r²SCAN gives Y2MnIr4Ga3 in P-4m2 an occupation n_4d per Y atom of 1.8, a normalized first moment of the occupied Y 4d projected density of states about EF of -2.86 eV, an occupation n_3d per Mn atom of 5.5, a normalized first moment of the occupied Mn 3d projected density of states about EF of -3.01 eV, an occupation n_5d per Ir atom of 8.1 and a normalized first moment of the occupied Ir 5d projected density of states about EF of -2.71 eV. r²SCAN gives SmIr2Si2 in P4/nmm an occupation n_5d per Sm atom of 2.2, a normalized first moment of the occupied Sm 5d projected density of states about EF of -2.95 eV, an occupation n_5d per Ir atom of 8.1, a normalized first moment of the occupied Ir 5d projected density of states about EF of -3.43 eV, an occupation n_3p per Si atom of 2.7 and a normalized first moment of the occupied Si 3p projected density of states about EF of -4.21 eV. r²SCAN gives ScZrFeIr in F-43m an occupation n_5d per Ir atom of 8.0 and a normalized first moment of the occupied Ir 5d projected density of states about EF of -3.24 eV. r2SCAN+U gives CdCr2(P2O7)2 in P-1 an occupation n_2p per O atom of 5.0 and a centre of gravity of the occupied O 2p states with respect to the top of the valence band of -3.98 eV.